First-principles data

SrTi₂O₅ [C2]; r2SCAN; refractive indices for light polarised (at θ = 7° from z and φ = 180° from x) 2.134; refractive indices for light polarised (at θ = 83° from z and φ = 0° from x) 2.181; refractive indices for light polarised (along b) 2.245
ScIn(AsO4)2 [I-4m2]; r2SCAN; refractive indices for light polarised (across c) 1.890; refractive indices for light polarised (along c) 2.030
YBiO2S [P3m1]; r2SCAN; refractive indices for light polarised (across c) 2.557; refractive indices for light polarised (along c) 2.573
WO₂(SeO₃) [Cc]; r2SCAN; refractive indices for light polarised (at θ = 75° from z and φ = 0° from x) 1.973; refractive indices for light polarised (along b) 2.016; refractive indices for light polarised (at θ = 15° from z and φ = 180° from x) 2.303
InSe3 [P1]; r2SCAN and r2SCAN+rVV10; refractive indices for light polarised (at θ = 63° from z and φ = 119° from x) 2.730; refractive indices for light polarised (at θ = 82° from z and φ = −147° from x) 2.889; refractive indices for light polarised (at θ = 28° from z and φ = −42° from x) 3.132
ordered Mg₀.₅Cd₀.₅Te [P4̄m2]; r2SCAN; refractive indices for light polarised (across c) 2.464; refractive indices for light polarised (along c) 2.448
ordered MgGe₀.₅Si₀.₅N₂ [Pmn2₁]; r2SCAN; refractive indices for light polarised (along a) 2.143; refractive indices for light polarised (along b) 2.041; refractive indices for light polarised (along c) 2.109
P2TeS6 [R3]; r2SCAN; refractive indices for light polarised (across c) 3.017; refractive indices for light polarised (along c) 2.274